{"formula": "Mg2CdHgZn2Te6", "sg": "C2", "xc": "AM05", "cell volume [Å³]": 785.6, "number of formula units Z": 2}
{"formula": "LiMnO₂ (lithium manganese dioxide)", "sg": "No. 74", "xc": "r2SCAN+U", "volume of the unit cell [Å³]": 281.9, "number of formula units Z": 8, "volume per atom [Å³]": 8.810}